Ba3 N1 Sn1 (space group P6_3/mmc); r2SCAN+rVV10; unscreened Drude plasma energy: 2.20 eV; lowest of the three principal unscreened plasma energies: 1.83 eV; lowest plasmon energy: 1.09 eV; extent of the optically clear region above the plasmon energy: 0.10 eV; total solar absorptance of an opaque surface: 66 %; daylight transmittance of a 10 nm film: 48 %
LuWO4 (space group P2/c), at 300 K; r2SCAN+U; upper cut-off frequency enclosing 50% of the integrated spectral thermal conductivity κ(ω) for 100 nm grains: 79 cm^-1; upper cut-off frequency enclosing 90% of the integrated spectral thermal conductivity κ(ω) for 100 nm grains: 328 cm^-1
Mo1 Ta5 W6 (space group Immm); DFT-r2SCAN; interband ε2 at 0.5 eV: 43; interband ε2 at 0.75 eV: 30; interband ε2 at 1 eV: 24; interband ε2 at 1.25 eV: 23; interband ε2 at 1.5 eV: 26; interband ε2 at 2 eV: 18
C6H14N4O4S (space group C2/c); r2SCAN + spin-orbit coupling; magnitude of the valence-band spin splitting: 0.00 meV; valence-band spin-splitting coefficient α: 0.00 eV Å; energy separation of the spin-split conduction bands: 0.00 meV; SOC-induced spin-splitting parameter α (conduction band): 0.00 eV Å
O5 Sc2 Sr3 Te1 (space group P4/mmm); DFT-r2SCAN; calculated minimum direct band gap: 2.92 eV; calculated Eg^SOC: 2.67 eV
Rh1 S1 Se2 Y4 (space group P2/m); DFT-r2SCAN; interband ε2 at 3 eV: 7.1; interband ε2 at 5 eV: 8.6
Ga1 O4 V1 Zn1 (space group C2/m); r2SCAN+U; avg. Bader vol. (Zn): 10.8 Å^3; avg. Bader vol. (Ga): 6.9 Å^3; avg. Bader vol. (V): 7.8 Å^3; avg. Bader vol. (O): 12.0 Å^3
Co1 Fe2 Pt6 (space group Fmmm); DFT-r2SCAN; closest Fe–Pt contact distance: 2.59 Å; closest Co–Pt contact distance: 2.63 Å
Al3 Ru4 Ti1 (space group I4/mmm), (101) surface plane, outermost layer Ru, subsurface Ti; DFT-r2SCAN; workfunction: 4.15 eV
Fe5B2As (space group I4/mcm); DFT-r2SCAN; distance between nearest boron atoms: 1.82 Å; closest Fe–B contact distance: 2.13 Å; closest Fe–As contact distance: 2.43 Å
Ba2LaTaO6 (space group C2/m), electrons; r2SCAN + spin-orbit coupling; maximum power factor divided by relaxation time at 300 K: 15 ×10¹⁰ W/(m K² s); maximum power factor divided by relaxation time at 600 K: 45 ×10¹⁰ W/(m K² s); maximum power factor divided by relaxation time at 900 K: 72 ×10¹⁰ W/(m K² s)
Zn2Ge2P3Bi (space group C2); DFT-r2SCAN; Bi-site bond length averaged over the 4 nearest neighbours: 2.662 Å
ordered BeS0.5Se0.5 (space group I-42d); PET-OMAD-S+D3(BJ) (machine-learned potential); bulk modulus K: 89 GPa
Co7 Ge1 (space group Pmm2); DFT-r2SCAN; bulk modulus K: 206 GPa
Cd2 Cl6 Sr1 (space group C2/m); DFT (LDA); formation energy per atom: -1.79 eV atom⁻¹
Nb2 Pd5 Pt5 (space group C2/m); DFT-r2SCAN; plasma energy ħω_p: 2.72 eV; vF,rms: 2.97 ×10⁵ m/s; ρ·λ: 21.6 ×10⁻¹⁶ Ω m²; smallest principal plasma frequency: 2.45 eV; largest principal value of ωp: 2.88 eV; ρλ product along the best axis: 18.8 ×10⁻¹⁶ Ω m²
Zr9Ir7In14 (space group Fm-3m); DFT-r2SCAN; K: 116 GPa
chalcopyrite Ga0.5Al0.5As, Al vacancy defect; r2SCAN with HSE06 band edges (remark: further charges may be stable); unpaired-spin count for q = +1: 0.00; unpaired-spin count for q = -1: 2; unpaired-spin count for q = -2: 1; unpaired-spin count for q = -3: 0.00
Cr3 W4 (space group P6/mmm); DFT-r2SCAN; total DOS at the Fermi energy calculated with SOC: 0.65 per eV per atom; atomization energy per atom with SOC: 5.63 eV atom⁻¹
Ag1 Bi1 Br6 Cs1 (space group C2); r2SCAN+rVV10; formation energy per atom: -0.89 eV atom⁻¹
F2 Fe1 (space group Pbcn), (010) surface plane, 11.5 Å thick film; DFT-r2SCAN (remark: not the ground state); net spin moment: 1.33 Bohr magnetons per atom
Ge1 O4 Ti1 (space group I4_1/amd); r2SCAN0; calculated electronic band gap: 5.46 eV
Cd2Hg4S3Se3 (space group Cm); PET-OMAD-S (machine-learned potential); bulk modulus K: 54 GPa
Co1 Nb5 W4 (space group P4/mmm); DFT-PBEsol; reflectance (589 nm): 62.25 %; optical constant n at 589 nm: 2.988; extinction coefficient at 589 nm: 3.970; optical constant n at 193 nm: 1.018; extinction coefficient at 193 nm: 3.141
In2 La1 Sb2 (space group Cmcm); r2SCAN+rVV10; avg. Bader vol. (La): 23.6 Å^3; avg. Bader vol. (In): 26.9 Å^3; avg. Bader vol. (Sb): 33.9 Å^3
As2 Ba1 Cu1 Nb1 (space group I-4m2); MACE-MPA-0 (machine-learned potential); formation energy per atom: -0.64 eV atom⁻¹
cubic RbPbCl3; SG4; calculated smallest valence-to-conduction band gap at the same k-point: 1.939 eV
Ba1 Cr1 Cs1 F6 (space group Imma); r2SCAN+U; formation energy per atom: -3.46 eV atom⁻¹
Cu5 La5 O13 (space group P4/m); DFT-HSE06; largest sphere-integrated Cu moment magnitude: 0.92 Bohr magnetons
Co1 Sn8 (space group P-62m), (10-10) surface plane, 6.9 Å thick film; DFT-HSE06; workfunction: 4.14 eV
Mg4 Mn5 O18 Te3 (space group C2/c); DFT-HSE06; calculated minimum direct band gap: 2.62 eV; calculated Eg^SOC: 2.62 eV
Cl4 Cs2 I2 Re1 (space group I4/mmm); r2SCAN+rVV10; cell volume per atom: 33.3 Å3/atom